Calculated properties

Sr2CuO3 (Pmmm) | r2SCAN | unit cell volume: 174.2 Å³ | number of formula units Z: 2
potassium tantalum niobium oxide (K2TaNbO6) (Fm-3m) | PBE | conventional cell volume (40 atoms): 521.9 Å³
Mg5HgS2Se2Te2 (P1) | r2SCANh | unit-cell volume (12 atoms): 329.9 Å³
Y3PtZn2 intermetallic (P-3m1) | r2SCAN | unit-cell volume: 131.7 Å³ | number of atoms in the cell: 6 | volume per atom: 21.95 Å³